At the PET-MAD-S 1.6 (machine-learned potential) level, β-trilithium antimonide shows a unit cell volume (Z = 4) of 279.2 Å³.
According to DFT-PBEsol, CaMg3Nb2N6 (calcium magnesium niobium nitride) [P1, #1] has a unit cell volume of 155.1 Å³ and a number of formula units Z of 1.
At the DFT-r2SCAN level, SrCu3Sn4O12 (strontium copper tin oxide) [Im-3, #204] shows a volume of the unit cell of 458.0 Å³ and a number of formula units Z of 2.
According to mBEEF, LiAuTe [P63mc] has a cell volume (Z = 2) of 129.0 Å³.
At the DFT-r2SCAN level, ZnScRhO4 (zinc scandium rhodium oxide) [Imma, #74] shows a unit cell volume of 317.2 Å³ and a number of formula units Z of 4.
At the PET-OMat-S (machine-learned potential) level, Sc2InGa3Al6P12 [P1, #1] shows a unit-cell volume (24 atoms) of 533.2 Å³ and a volume per atom of 22.21 Å³.
According to r2SCAN+rVV10, WMoSe2S2 [P-6m2, #187] has a cell volume V (6 atoms) of 115.9 Å³.
At the r2SCAN+D3(BJ)-ATM level, Ru4Zn2GaGe [P4/mmm] shows a volume of the conventional unit cell of 106.3 Å³ and a number of formula units Z of 1.
According to DFT-HSE06, Ir7Ag [Fm-3m] has a volume of the unit cell of 458.0 Å³ and a number of atoms in the cell of 32.
According to revPBE, SiGe [P3m1, #156] has a volume of the unit cell of 179.6 Å³ and a number of formula units Z of 4.
According to DFT-PBE, orthorhombic cobalt diantimonide has a unit cell volume of 125.9 Å³ and a number of atoms in the cell of 6.
According to DFT-HSE06, In3Al2SbS6 [C2/m] has a conventional cell volume (Z = 2) of 528.7 Å³ and a volume per atom of 22.03 Å³.
According to DFT-PBEsol, Ta3SnSe6 (tantalum tin selenide) [P63/mcm, #193] has a unit cell volume of 465.6 Å³ and a number of formula units Z of 2.
According to rVV10, C2H16B9N [P21, #4] has a unit cell volume (Z = 2) of 476.6 Å³.
At the SevenNet-l3i5 (machine-learned potential) level, ZrNb3Pt8 intermetallic [Immm, #71] shows a volume of the unit cell (Z = 2) of 406.2 Å³.
At the rVV10 level, diindium monoxide [Pn-3m, #224] shows a cell volume V of 137.6 Å³ and a number of formula units Z of 2.